{"formula": "Fe2RhPd", "sg": "P4/mmm", "xc": "r2SCAN with spin–orbit coupling", "magnetic anisotropy energy (MAE) [meV per magnetic atom]": -0.042, "spin-only saturation magnetization μ₀M_s [T]": 1.70}
{"formula": "BaMn(SO4)2", "sg": "C2/m", "xc": "r2SCAN with spin–orbit coupling", "magnetic anisotropy energy (MAE) [meV per magnetic atom]": 0.018}